HgCd2S3 (space group Cmc2_1) | r2SCAN meta-GGA (remark: signs depend on the cell's orientation) | second-order nonlinear coefficient d33: -26.7 pm/V | second-order nonlinear coefficient d32: 14.7 pm/V | second-order nonlinear coefficient d31: 13.9 pm/V